Computed values

| compound | space group | method | remark | result |
|---|---|---|---|---|
| SrLu2ThO6 | P-3m1 | r2SCAN meta-GGA | - | unit cell volume 142.9 Å³; number of formula units Z 1 |
| Zn6InGa12 | R-3m | r2SCAN meta-GGA | - | unit cell volume (hexagonal axes, 57 atoms) 1024 Å³ |
| KCuCl2 | C2/m | r2SCAN+rVV10 | - | unit cell volume (8 atoms) 213.5 Å³ |
| MoSn16Ge8Si7 | P-4 | r2SCAN meta-GGA | - | unit cell volume 904.6 Å³; number of formula units Z 1; volume per atom 28.27 Å³ |
| Sb6SSe4Te4 | Cm | rVV10 | - | unit cell volume (30 atoms) 916.8 Å³ |
| LaNiCuGa5 | Imm2 | r2SCAN meta-GGA | - | unit cell volume (16 atoms) 273.4 Å³ |
| Ti2CoNi3ZnGa | R3m | r2SCAN meta-GGA | - | unit cell volume (hexagonal axes, 24 atoms) 296.6 Å³ |
| KSrCeBiO6 | P-1 | r2SCAN meta-GGA | - | unit cell volume (20 atoms) 307.6 Å³ |
| Li4CaSb2 | R-3m | PET-OMAD-S (machine-learned potential) | - | unit cell volume (hexagonal axes) 445.0 Å³; number of formula units Z 3 |
| Ba3GeWO8 | R3m | r2SCAN meta-GGA | - | unit cell volume (hexagonal axes) 644.3 Å³; number of formula units Z 3 |
| Mn2P | P4/nmm | HSE06 hybrid DFT | not the ground state; doubtful | unit cell volume (6 atoms) 98.21 Å³ |
| SiC | Cm | PET-OMat-S (machine-learned potential) | - | unit cell volume (12 atoms) 128.4 Å³; volume per atom 10.70 Å³ |
| cubic K2TeCl6 | - | DFT (PBEsol) | - | unit cell volume 1023 Å³; number of atoms in the cell 36 |
| Cu3Ge | I4/mmm | WC | - | unit cell volume 99.16 Å³; number of atoms in the cell 8 |
| BiSbSTe2 | R3m | PBE+D3(BJ) | - | unit cell volume (hexagonal axes, 15 atoms) 444.0 Å³ |
| ordered In0.5GaAl0.5O3 | Cm | MACE-MPA-0 (machine-learned potential) | - | unit cell volume (20 atoms) 228.9 Å³ |